Q: What does PET-MAD, harmonic, at constant volume, on a structure that the potential relaxed and DFT didn't give for trigonal copper germanide CuGe₃ (space group P3̄m1, No. 164)?
A: The harmonic heat capacity at 298 K by a learned potential is 92.8 J/(mol K).

Task: estimate the r²SCAN+U result for triclinic FeGe(BO₃)₂ (space group P1̄, No. 2).
Answer: vibrational entropy (50 K) 3 J/(mol K), vibrational entropy (100 K) 21 J/(mol K), vibrational entropy (200 K) 73 J/(mol K), vibrational entropy (298 K) 125 J/(mol K), vibrational entropy (600 K) 253 J/(mol K) and vibrational entropy (1000 K) 366 J/(mol K)

Task: estimate the DFT-r2SCAN result for monoclinic Ta₄CN (space group C2/m, No. 12).
Answer: energy above hull 47 meV/atom, cohesive energy 8.20 eV/atom, states at Fermi level 0.38 per eV per atom, unenhanced Sommerfeld coefficient 5.34 mJ/(mol K²), density 15.29 g/cm³ and formation energy with spin-orbit coupling -0.833 eV/atom

Q: What does DFT-r2SCAN give for monoclinic Zn(IO₃)₂ (space group P2₁, No. 4)?
A: The isochoric heat capacity (50 K) is 42.3 J/(mol K), the isochoric heat capacity (100 K) is 91.8 J/(mol K), the isochoric heat capacity (200 K) is 146.7 J/(mol K), the isochoric heat capacity (298 K) is 175.5 J/(mol K), the isochoric heat capacity (600 K) is 207.9 J/(mol K) and the isochoric heat capacity (1000 K) is 217.8 J/(mol K).

Q: What does DFT-r2SCAN give for monoclinic BaFe₂GeN₂ (space group P2₁/m, No. 11)?
A: The energy above hull is 135 meV/atom, the cohesive energy is 4.46 eV/atom, the states at Fermi level is 0.25 per eV per atom, the unenhanced Sommerfeld coefficient is 3.48 mJ/(mol K²) and the density is 5.24 g/cm³.

Q: What does DFT-r2SCAN give for Ca3UO6 (space group P21/c)?
A: The isochoric heat capacity (50 K) is 34 J/(mol K), the isochoric heat capacity (100 K) is 92 J/(mol K), the isochoric heat capacity (200 K) is 170 J/(mol K), the isochoric heat capacity (298 K) is 204 J/(mol K), the isochoric heat capacity (600 K) is 236 J/(mol K) and the isochoric heat capacity (1000 K) is 244 J/(mol K).

Q: What does PBEsol+DMFT give for Sc5Co4Ga (space group P4/mmm) (+1.6% uniaxial strain along [100])?
A: The electronic heat capacity coefficient γ is 19.50 mJ/(mol K²).

Measurements on VH0.5 (alloy) find a Sommerfeld coefficient of 4.54 mJ/(mol K²).
Task: estimate the DFT-r2SCAN result for V2H (space group I41/amd).
Answer: superconducting gap 0.87 meV, gap spread 47 %, London penetration depth 49 nm, coherence length 54 nm, Sommerfeld coefficient with phonon enhancement 8.3 mJ/(K² mol of formula units) and states of both spins at Fermi level 0.70 per eV per atom

Q: What does DFT-r2SCAN give for hexagonal EuZnOSe (space group P6₃mc, No. 186)?
A: The energy above hull is 20 meV/atom, the cohesive energy is 4.25 eV/atom, the states at Fermi level is 0.14 per eV per atom, the unenhanced Sommerfeld coefficient is 1.32 mJ/(mol K²) and the density is 6.44 g/cm³.

Q: What does r²SCAN+DMFT at 600 K with a fixed double counting give for hexagonal titanium gallium carbide Ti₄GaC₃ (space group P6₃/mmc, No. 194)?
A: The magnetic ions' share of the states at the poorer edge of the gap by DMFT, taken as 0 if there is no gap or a wide band sets it is 0.00 % and the electronic heat capacity coefficient by DMFT is 4.40 mJ/(mol K²).

Task: estimate the r²SCAN, harmonic result for Li3LaS3 (space group R-3).
Answer: ratio of the lowest phonon gap's upper edge to its lower (1 if there is no gap) by r2SCAN 1.1, zero-point energy by r2SCAN 44.3 meV per atom and vibrational entropy at 298 K by r2SCAN 181.3 J/(mol K)

Q: What does PBEsol+DMFT give for tetragonal CoMn₈ intermetallic (space group I4/mmm, No. 139) (lattice fixed to that of CoNi₈)?
A: The electronic heat capacity coefficient γ is 65.223 mJ/(mol K²).

Task: estimate the DFT-r2SCAN result for hexagonal NdMgPt intermetallic (space group P6̄2m, No. 189) (remark: 4f levels left out).
Answer: energy above hull 0.0 meV/atom, states at Fermi level 0.80 per eV per atom, unenhanced Sommerfeld coefficient 5.67 mJ/(mol K²), density 8.91 g/cm³ and formation energy with spin-orbit coupling -0.945 eV/atom

Task: estimate the r²SCAN+U result for tetragonal lead vanadium oxide PbVO₃ (space group P4mm, No. 99).
Answer: vibrational entropy (50 K) 12.0 J/(mol K), vibrational entropy (100 K) 34.5 J/(mol K), vibrational entropy (200 K) 79.5 J/(mol K), vibrational entropy (298 K) 115.5 J/(mol K), vibrational entropy (600 K) 192.0 J/(mol K) and vibrational entropy (1000 K) 253.0 J/(mol K)

Q: What does DFT-r2SCAN give for monoclinic hafnium tin oxide Hf₃SnO₈ (space group P2, No. 3)?
A: The vibrational entropy (50 K) is 16 J/(mol K), the vibrational entropy (100 K) is 58 J/(mol K), the vibrational entropy (200 K) is 151 J/(mol K), the vibrational entropy (298 K) is 233 J/(mol K), the vibrational entropy (600 K) is 412 J/(mol K) and the vibrational entropy (1000 K) is 558 J/(mol K).

Task: estimate the r²SCAN+rVV10 result for cubic Sr₄P₂Se (space group Fd3̄m, No. 227).
Answer: isochoric heat capacity (50 K) 67.9 J/(mol K), isochoric heat capacity (100 K) 123.9 J/(mol K), isochoric heat capacity (200 K) 158.2 J/(mol K), isochoric heat capacity (298 K) 166.6 J/(mol K), isochoric heat capacity (600 K) 172.9 J/(mol K) and isochoric heat capacity (1000 K) 173.6 J/(mol K)

Task: estimate the DFT-r2SCAN result for orthorhombic potassium rhodium uranium sulfide KRhU₂S₄ (space group Cmcm, No. 63).
Answer: energy above hull 46 meV/atom, cohesive energy 5.21 eV/atom, states at Fermi level 0.43 per eV per atom, unenhanced Sommerfeld coefficient 8.16 mJ/(mol K²), density 6.70 g/cm³ and formation energy with spin-orbit coupling -1.569 eV/atom

Task: estimate the DFT-r2SCAN result for hexagonal scandium iron germanide ScFe₃Ge₂ (space group P6/mmm, No. 191).
Answer: energy above hull 80 meV/atom, cohesive energy 4.57 eV/atom, states at Fermi level 0.21 per eV per atom, unenhanced Sommerfeld coefficient 2.94 mJ/(mol K²) and density 6.81 g/cm³

Task: estimate the DFT-r2SCAN result for SrMgPd2Si2 (space group P-3m1).
Answer: energy above hull 14 meV/atom, cohesive energy 4.20 eV/atom, states at Fermi level 0.39 per eV per atom, unenhanced Sommerfeld coefficient 5.46 mJ/(mol K²) and density 5.43 g/cm³

Task: estimate the PBEsol+DMFT result for tetragonal V₂Pt₃Zn intermetallic (space group P4/mmm, No. 123) (under uniaxial strain of -0.75% in the [001] direction).
Answer: electronic heat capacity coefficient γ 11.856 mJ/(mol K²)

Task: estimate the DFT-r2SCAN result for cubic scandium platinum arsenide ScPtAs (space group F4̄3m, No. 216).
Answer: lowest optical phonon at the zone centre (negative if imaginary) 151.8 cm⁻¹, mean linear thermal expansion coefficient at 300 K 9.250 10⁻⁶/K, mean Grüneisen parameter at 300 K 1.781, heat capacity at constant pressure at 300 K 71.28 J/(mol K) and entropy at 298.15 K 100.80 J/(mol K)

Task: estimate the DFT-r2SCAN result for tetragonal lanthanum nickel arsenide LaNiAs (space group I4₁md, No. 109).
Answer: energy above hull 58 meV/atom, cohesive energy 4.99 eV/atom, states at Fermi level 0.51 per eV per atom, unenhanced Sommerfeld coefficient 3.63 mJ/(mol K²) and density 7.34 g/cm³

Task: estimate the DFT-r2SCAN result for Y3Al (space group Immm).
Answer: energy above hull 34 meV/atom, cohesive energy 4.21 eV/atom, states at Fermi level 0.84 per eV per atom, unenhanced Sommerfeld coefficient 7.88 mJ/(mol K²) and density 4.30 g/cm³

Task: estimate the DFT-r2SCAN result for Ba3Te4O11 (space group P-1).
Answer: isochoric heat capacity (50 K) 119 J/(mol K), isochoric heat capacity (100 K) 218 J/(mol K), isochoric heat capacity (200 K) 317 J/(mol K), isochoric heat capacity (298 K) 367 J/(mol K), isochoric heat capacity (600 K) 423 J/(mol K) and isochoric heat capacity (1000 K) 439 J/(mol K)

Q: What does DFT-r2SCAN give for rhombohedral BaMg₁₂Au₆ intermetallic (space group R3̄m, No. 166)?
A: The energy above hull is 33 meV/atom, the cohesive energy is 2.75 eV/atom, the states at Fermi level is 0.38 per eV per atom, the unenhanced Sommerfeld coefficient is 17.1 mJ/(mol K²), the density is 6.28 g/cm³ and the formation energy with spin-orbit coupling is -0.501 eV/atom.

Q: What does DFT-r2SCAN give for cubic TiFe₂Rh intermetallic (space group F4̄3m, No. 216)?
A: The energy above hull is 62 meV/atom, the cohesive energy is 5.21 eV/atom, the states at Fermi level is 0.35 per eV per atom, the unenhanced Sommerfeld coefficient is 3.32 mJ/(mol K²) and the density is 8.24 g/cm³.

Task: estimate the DFT-PBEsol result for AgBiSBr2 (space group Cmcm).
Answer: lowest optical phonon at the zone centre (negative if imaginary) 31.50 cm⁻¹, mean linear thermal expansion coefficient at 300 K 21.39 10⁻⁶/K, mean Grüneisen parameter at 300 K 1.758, heat capacity at constant pressure at 300 K 124.50 J/(mol K) and entropy at 298.15 K 226.45 J/(mol K)

Task: estimate the r²SCAN, harmonic, at constant volume result for perovskite HoScO₃.
Answer: harmonic heat capacity at 298 K by r2SCAN 98.0 J/(mol K)

Task: estimate the PBEsol+DMFT result for tetragonal Zr₂CrAg intermetallic (space group P4/mmm, No. 123).
Answer: electronic heat capacity coefficient γ 12.588 mJ/(mol K²)

Task: estimate the DFT-r2SCAN result for tetragonal yttrium platinum selenide Y₅PtSe₄ (space group I4/mmm, No. 139).
Answer: energy above hull 56 meV/atom, cohesive energy 5.51 eV/atom, states at Fermi level 0.53 per eV per atom, unenhanced Sommerfeld coefficient 12.5 mJ/(mol K²), density 6.56 g/cm³ and formation energy with spin-orbit coupling -1.869 eV/atom

Q: What does DFT-r2SCAN give for Pt5B (space group P21/c)?
A: The energy above hull is 45 meV/atom, the cohesive energy is 5.88 eV/atom, the states at Fermi level is 0.70 per eV per atom, the unenhanced Sommerfeld coefficient is 9.96 mJ/(mol K²), the density is 19.19 g/cm³ and the formation energy with spin-orbit coupling is -0.091 eV/atom.

Q: What does DFT-r2SCAN give for hexagonal Sc₅HfIn₃ intermetallic (space group P6₃/mcm, No. 193)?
A: The energy above hull is 17 meV/atom, the cohesive energy is 4.17 eV/atom, the states at Fermi level is 0.69 per eV per atom, the unenhanced Sommerfeld coefficient is 14.67 mJ/(mol K²), the density is 6.07 g/cm³ and the formation energy with spin-orbit coupling is -0.427 eV/atom.